Calculated properties

Cu₂CdSnTe₃Se (No. 8) by r2SCAN+rVV10 => r.m.s. amplitude of vibration of selenium parallel to the a axis at 298 K 0.115 Å, rms displacement of Se along the b axis at 298 K 0.117 Å, rms displacement of Se along c at 298 K 0.114 Å
Tb3Mn3Ga2Si (P-62m) by r²SCAN => rms displacement of Si along c at 298 K 0.079 Å, √⟨u_⊥c²⟩ of Si at 298 K 0.101 Å
manganoblödite (Na₂Mn(SO₄)₂·4H₂O) by r2SCAN+U => r.m.s. amplitude of vibration of sodium parallel to the a axis at 298 K 0.140 Å, rms displacement of Na along the b axis at 298 K 0.135 Å, rms displacement of Na along c at 298 K 0.125 Å, r.m.s. amplitude of vibration of manganese parallel to the a axis at 298 K 0.114 Å, rms displacement of Mn along the b axis at 298 K 0.105 Å, rms displacement of Mn along c at 298 K 0.106 Å
SrMg₃Si₂ (No. 12) by r²SCAN => r.m.s. amplitude of vibration of silicon parallel to the a axis at 298 K 0.094 Å, rms displacement of Si along the b axis at 298 K 0.093 Å, rms displacement of Si along c at 298 K 0.096 Å
Ru2B3 (P63/mmc) by r²SCAN => rms displacement of Ru along c at 298 K 0.039 Å, √⟨u_⊥c²⟩ of Ru at 298 K 0.046 Å, rms displacement of B along c at 298 K 0.060 Å, √⟨u_⊥c²⟩ of B at 298 K 0.063 Å
Ba4ZrN4 (P-1) by r²SCAN => r.m.s. amplitude of vibration of nitrogen parallel to the a axis at 298 K 0.125 Å, rms displacement of N along the b axis at 298 K 0.133 Å, rms displacement of N along c at 298 K 0.134 Å
EuMg₂Sb₂ (No. 164) by r2SCAN+rVV10 => rms displacement of Eu along c at 298 K 0.101 Å, √⟨u_⊥c²⟩ of Eu at 298 K 0.104 Å, rms displacement of Mg along c at 298 K 0.111 Å, √⟨u_⊥c²⟩ of Mg at 298 K 0.108 Å, rms displacement of Sb along c at 298 K 0.096 Å, √⟨u_⊥c²⟩ of Sb at 298 K 0.095 Å
epsilon-FeO(OH) by r2SCAN+U => r.m.s. amplitude of vibration of hydrogen parallel to the a axis at 298 K 0.145 Å, rms displacement of H along the b axis at 298 K 0.116 Å, rms displacement of H along c at 298 K 0.120 Å
NaPr₂(SO₄)₂F₃ (No. 15) by r²SCAN => r.m.s. amplitude of vibration of sodium parallel to the a axis at 298 K 0.152 Å, rms displacement of Na along the b axis at 298 K 0.117 Å, rms displacement of Na along c at 298 K 0.151 Å, r.m.s. amplitude of vibration of praseodymium parallel to the a axis at 298 K 0.071 Å, rms displacement of Pr along the b axis at 298 K 0.071 Å, rms displacement of Pr along c at 298 K 0.069 Å